DFT-HSE06 predicts that LaCuO3 (Pnma) has a theoretical least direct gap of 1.12 eV.